The $\mathrm{Al_{Zr}}$ defect in CuKSe$_3$Zr [Cmcm] (at the chemical potential limit most favorable to the defect) was studied in r2SCAN with HSE06 band edges, where its E$_{form}$ (E$_F$ at midgap) equals 0.64 eV.
Within r2SCAN with HSE06 band edges, the $\mathrm{Mg_{Cu}}$ defect in CuNaS$_3$Ti [Pnma] (at the chemical potential limit most favorable to the defect) is found to have an E$_{form}$ (E$_F$ at midgap) of 1.04 eV.
N on S's site in Cu6Zn3Sn3Se4S8 [Cm] (site 2a at 0.03 0 0.08, in the growth that favours it most) was studied in r2SCAN with HSE06 band edges, where its E$_{form}$ (E$_F$ at midgap) equals 2.67 eV.
The $\mathrm{S_{i}}$ defect in Hf$_2$S$_6$Ti [C2/m] (at the chemical potential limit most favorable to the defect) was studied in r2SCAN+rVV10 with HSE06 band edges, where its E$_{form}$ (E$_F$ at midgap) equals 0.53 eV.